Computed values

KI (100) [Fm-3m]/Bi2Se3 (0001) [R-3m] interface by r²SCAN+rVV10 with HSE06 band edges => Ev(KI) - Ev(Bi2Se3) -0.242 eV, Ec(KI) - Ec(Bi2Se3) 4.25 eV
Bi2O2Se (101) [I4/mmm]/Na2Se (110) [Fm-3m] interface by r²SCAN+rVV10 with HSE06 band edges => Ev(Bi2O2Se) - Ev(Na2Se) -0.23 eV
Ag3AsS4 (010) [Pmn21]/Rb2P3 (111) [Fmmm] interface by r²SCAN+rVV10 with HSE06 band edges => Ev(Ag3AsS4) - Ev(Rb2P3) -1.11 eV, Ec(Ag3AsS4) - Ec(Rb2P3) -0.87 eV
SnO2 (100) [P42/mnm]/Pb2ZrTiO6 (100) [I4mm] [perovskite (110)] interface by r²SCAN+rVV10 with HSE06 band edges => Ev(SnO2) - Ev(Pb2ZrTiO6) -0.887 eV
ZnTe (110) [F-43m]/CuInSe2 (101) [I-42d] interface, lattice match 2 by r²SCAN+rVV10 with HSE06 band edges => Ev(ZnTe) - Ev(CuInSe2) -0.110 eV, Ec(ZnTe) - Ec(CuInSe2) 1.18 eV
NaF (100) [Fm-3m]/BaS (100) [Fm-3m] interface by r²SCAN+rVV10 with HSE06 band edges => Ev(NaF) - Ev(BaS) -4.09 eV, Ec(NaF) - Ec(BaS) 1.68 eV
ZnTe (110) [F-43m]/CuAlTe2 (110) [I-42d] interface, lattice match 2 by r²SCAN+rVV10 with HSE06 band edges (remark: this method missed its lab check) => Ev(ZnTe) - Ev(CuAlTe2) -0.09 eV, Ec(ZnTe) - Ec(CuAlTe2) -0.17 eV
Pnma Sr2Ge(100) on R-3c Ga2O3(10-11) by r²SCAN+rVV10 with HSE06 band edges => Ev(Sr2Ge) - Ev(Ga2O3) 4.06 eV, Ec(Sr2Ge) - Ec(Ga2O3) 0.21 eV
Ge (110) [Fd-3m]/InGaP2 (100) [P-4m2] [zincblende (110)] interface, lattice match 3 by r²SCAN+rVV10 with dielectric-dependent hybrid r²SCAN band edges (remark: this method missed its lab check) => Ev(Ge) - Ev(InGaP2) 0.97 eV, Ec(Ge) - Ec(InGaP2) -0.32 eV
GeSe (001) [Pnma]/KLaO2 (10-14) [R-3m] interface by r²SCAN+rVV10 with HSE06 band edges => Ev(GeSe) - Ev(KLaO2) 2.44 eV, Ec(GeSe) - Ec(KLaO2) -1.36 eV
ZrOS (110) [P213]/CuInS2 (110) [I-42d] interface by r²SCAN+rVV10 with HSE06 band edges => Ev(ZrOS) - Ev(CuInS2) -1.39 eV, Ec(ZrOS) - Ec(CuInS2) 0.907 eV
RuSi (100) [P213]/ScAlN2 (010) [Pmc21] [wurtzite (10-10)] interface, lattice match 3 by r²SCAN+rVV10 with HSE06 band edges => Ev(RuSi) - Ev(ScAlN2) 1.81 eV, Ec(RuSi) - Ec(ScAlN2) -1.71 eV
C2/c V2Se9(110) on Fd-3m CoAl2O4(100) by r²SCAN+rVV10 with HSE06 band edges => Ev(V2Se9) - Ev(CoAl2O4) 2.12 eV, Ec(V2Se9) - Ec(CoAl2O4) -1.43 eV